We ran r2SCAN meta-GGA on La₅Ni₂Zn (I4/mcm) and found that its E_hull is 28 meV atom⁻¹, its cohesive energy is 4.02 eV atom⁻¹, its DOS at E_F is 0.91 per eV per atom, its band-structure Sommerfeld coefficient γ_band is 17.04 mJ/(mol K²) and its theoretical density is 6.75 g/cm^3.